Computed values

r²SCAN run on CrMn2GeC (space group Cmcm) finished: shear modulus of elasticity = 83 GPa, E-modulus = 206 GPa
r²SCAN run on monoclinic Nb2 P1 Rb1 S10 (space group Pc), temperature: 300 K finished: a-axis phonon thermal conductivity κ_ph = 0.30 W m-1 K-1, lattice thermal conductivity κ_l in the b direction = 0.25 W m-1 K-1, c-axis phonon thermal conductivity k_ph = 1.1 W m-1 K-1
HSE run on Nb5WMn4 (space group P4/mmm), (110) surface, 6.5 Å film finished: magnetization M = 0.75 μB per atom
r²SCAN+U+rVV10 run on tetragonal Cl5 Cs2 O1 W1 (space group I4mm) finished: hull distance = 0.0 meV atom⁻¹, ρ_calc = 4.13 g/cm^3
r²SCAN run on tetragonal La1 Ni4 Sb2 (space group P4₂/mnm) finished: resistivity–mean free path product along the worst axis = 17.3 ×10⁻¹⁶ Ω m²
HSE run on tetragonal Al2 Mg1 Se4 (space group I-42m) finished: high-frequency dielectric constant ε_∞ = 4.97, refractive index = 2.23, birefringence δ = 0.073, sub-bandgap reflectance = 0.145, electronic polarizability volume = 23.7 Å³ per formula unit
r²SCAN run on Ho5Ge3C (space group P63/mcm) finished: Im ε_inter at ħω = 0.5 eV = 24, Im ε_inter at ħω = 0.75 eV = 16, Im ε_inter at ħω = 1 eV = 24, Im ε_inter at ħω = 1.25 eV = 28, Im ε_inter at ħω = 1.5 eV = 17, Im ε_inter at ħω = 2 eV = 13
r²SCAN run on orthorhombic Ca1 Co2 Ga3 (110) (space group Cmcm), terminated by half a layer of Ga, with half a layer of Ga and Ca beneath finished: workfunction = 3.59 eV
r²SCAN run on hexagonal Ag2 In1 Mg1 (space group P6₃/mmc) finished: mean Bader atomic volume of magnesium = 7.1 Å³, mean Bader atomic volume of silver = 23.9 Å³, mean Bader atomic volume of indium = 23.8 Å³
GGA-PBEsol run on rhombohedral C3 Mo1 N1 Ti3 (space group R3m) finished: atomic volume = 9.8 Å^3/atom
PBEsol on HSE06 bands+SOC run on Na2AsH (space group I4mm) finished: spherically averaged electron mobility μ_n (300 K) = 188.6 cm2/V·s, basal-plane electron mobility at 300 K = 226.0 cm2/V·s, μ_n (∥ c, T = 300 K) = 113.7 cm2/V·s, orientation-averaged mobility of holes at 300 K = 24.29 cm2/V·s, basal-plane μ_p at 300 K = 28.90 cm2/V·s, c-axis μ_p at 300 K = 15.07 cm2/V·s
r²SCAN+rVV10 run on monoclinic Br1 Cl2 I1 In4 (space group P2/m) finished: calculated direct gap E_g^dir = 1.05 eV, calculated band gap with SOC = 0.99 eV
r²SCAN run on tetragonal Ag3 Hf1 Sc4 (100) (space group P4/mmm), terminated by 4 Sc, with HfAg₃ beneath and, on the other side, HfAg₃-terminated, with 4 Sc beneath finished: surface energy averaged over both terminations = 1.43 J m-2, mean surface stress (f_xx + f_yy)/2 (tension positive) = 1.4 N/m
r²SCAN, for the best-conducting or the mean polarisation run on hexagonal Au1 C3 Nb2 Ta2 (space group P6₃/mmc) (remark: above a zero of ε1 at 0.83 eV that is too damped to count) finished: E_pl of the lowest plasmon mode (best-conducting or average polarization) = 19.13 eV
r²SCAN run on MnCo5 (space group P-62m) finished: ⟨q_Bader⟩(Mn) = 0.47 e, ⟨q_Bader⟩(Co) = -0.09 e
HSE06+SOC run on rhombohedral K1 S2 Sc1 (space group R-3m), holes finished: maximum power factor per unit relaxation time (PF/τ) at 300 K = 11 ×10¹⁰ W/(m K² s), maximum power factor per unit relaxation time (PF/τ) at 600 K = 26 ×10¹⁰ W/(m K² s), maximum power factor per unit relaxation time (PF/τ) at 900 K = 39 ×10¹⁰ W/(m K² s)
r²SCAN run on tetragonal Cu2 Mn1 Sc3 (space group P4/mmm) finished: ⟨q_Bader⟩(Sc) = 1.43 e, ⟨q_Bader⟩(Mn) = -1.23 e, ⟨q_Bader⟩(Cu) = -1.54 e
r²SCAN run on monoclinic As2 Ca2 Fe2 N1 (space group C2/m) finished: bulk modulus K = 70 GPa
r²SCAN+U run on hexagonal FeScO₃ finished: ρ_calc = 4.44 g/cm^3, decomposition energy (negative if stable) = 23 meV atom⁻¹
HSE06+SOC run on hexagonal Al1 B1 Ba1 F2 O3 (space group P6₃/m), holes (remark: The holes are so heavy that they may hop rather than move in bands, which the calculation assumes) finished: S (900 K, doping 1e+18 cm⁻³) = 882 uV/K, S (900 K, doping 1e+19 cm⁻³) = 684 uV/K, S (900 K, doping 1e+20 cm⁻³) = 485 uV/K, S (900 K, doping 1e+21 cm⁻³) = 286 uV/K
GGA-PBEsol run on trigonal Au2 Ba1 Mg1 Si2 (space group P-3m1) finished: elastic modulus C33 = 97.47 GPa, elastic modulus C44 = 35.04 GPa, Drude ħω_p (rms average over x, y and z) = 4.584 eV, unscreened plasma energy in the basal plane = 4.927 eV, product of resistivity and electron mean free path, averaged over directions = 15.26 10⁻¹⁶ Ω m², (ρλ)_ab = 13.91 10⁻¹⁶ Ω m²
r²SCAN run on orthorhombic Ga2 O4 Sr1 (010) (space group Ama2) finished: surface formation energy = 1.21 J m-2
r²SCAN+U run on triclinic Co1 Cr1 F6 (space group P-1), temperature: 300 K finished: third- to second-order force ratio F_3/F_2 in percent at classical thermal displacements = 19, percentage contribution of four-phonon processes to the scattering of heat-carrying phonons = 8, 100 × κ_C/(κ_P + κ_C) = 5
r²SCAN+rVV10 run on wurtzite CdS (21-30), CdS-terminated, with CdS beneath, from the bulk band edges finished: surface ionization potential = 6.32 eV [observed: CdS (P63mc): surface ionisation energy 7.21 eV]
r²SCAN run on rhombohedral Co3 In4 (space group R-3m) finished: resistivity–mean free path product along the worst axis = 37.3 ×10⁻¹⁶ Ω m²
r²SCAN+D3(BJ) run on orthorhombic Al2 As3 Ga2 Sb1 (space group Cmm2), uniaxial [010] strain of +3% finished: calculated energy band gap = 0.68 eV
r²SCAN run on rhombohedral Cs2 F3 O3 Rb1 W1 (space group R3) finished: formation energy from the elements = -2.77 eV per atom
PBE0 run on quartz (SiO₂) (space group P3₂21), complex formed by a Ga-for-Si substitution and H in an interstitial position finished: donor level (+1/0) above E_v = 0.60 eV, transition level (0/-2) above E_v = 6.93 eV
HSE run on trigonal In1 Ir1 La1 O6 (space group P-31c) finished: calculated energy band gap = 1.85 eV
r²SCAN run on hexagonal Ag1 Gd1 Si1 (11-21) (space group P-62m), terminated by 2 Si, with 2 Gd beneath finished: workfunction = 3.92 eV
r²SCAN run on triclinic Pd2 Rh1 Se4 (space group P-1) finished: plasma frequency = 2.94 eV, RMS Fermi velocity = 3.60 ×10⁵ m/s, product of electrical resistivity ρ and carrier mean free path λ = 22.3 ×10⁻¹⁶ Ω m², minimum plasma frequency = 2.67 eV, maximum Drude plasma frequency = 3.23 eV, ρ × λ (best axis) = 19.8 ×10⁻¹⁶ Ω m²
r²SCAN run on rhombohedral Bi1 In1 Mg2 O6 (space group R3) finished: magnetization M = 0.00 μB per atom